First-principles data

According to r²SCAN+U, rhombohedral LiMn<sub>3</sub>(HSeO<sub>3</sub>)<sub>6</sub>(SeO<sub>3</sub>)<sub>2</sub> in R-3 has a net moment of 0.3 μB/atom.
At the r²SCAN+rVV10 level, triclinic AgP<sub>15</sub> in P-1 shows an elastic constant (C44) of 25.3 GPa, an elastic constant (C55) of 16.4 GPa, an elastic constant (C66) of 38.3 GPa, an elastic constant (C14) of -2.1 GPa, an elastic constant (C15) of -9.1 GPa and an elastic constant (C16) of 15.6 GPa.
At the r²SCAN with spin–orbit coupling level, AuGeAs in C2 (remark: The undoped crystal's own electrons and holes change the coefficient by 10 μV/K or more up to 10¹⁹ per cm³ at 600 K and up to 10²⁰ at 900 K, and the second set's often at heavier doping and lower temperature too. Those values hang on the gap, and on giving electrons and holes the same relaxation time. r2SCAN usually makes a gap too narrow. HSE06 gives these bands a gap of 0.46 eV) shows a undoped Seebeck coefficient (300 K) of -97 μV/K, a undoped Seebeck coefficient (600 K) of -15 μV/K and a undoped Seebeck coefficient (900 K) of 11 μV/K.
According to r²SCAN+rVV10, cubic chromium nitride (100) on tetragonal Hg<sub>2</sub>GeSe<sub>4</sub>(001) has a work of separation of 0.715 J/m², a shortest distance across of 2.49 Å and an interface dipole of -0.554 eV.
At the r²SCAN+rVV10 with HSE06 band edges level, Cd<sub>Te</sub> in wurtzite CdTe (under the most favorable growth conditions for the defect) shows a formation energy with Fermi level in mid gap of 2.08 eV.
At the r2SCAN level, monoclinic La<sub>2</sub>Be<sub>2</sub>O<sub>5</sub> in C2/c shows an energy of formation of -3.4 eV/atom.
At the r2SCAN level, monoclinic Nb<sub>5</sub>W<sub>2</sub>Mo<sub>5</sub> in C2/m shows an energy of formation of -0.1 eV/atom.
According to r2SCAN, rhombohedral Ba<sub>2</sub>AgAu<sub>6</sub>Ga in R-3m has a states at Fermi level with spin-orbit coupling of 0.41 per eV per atom.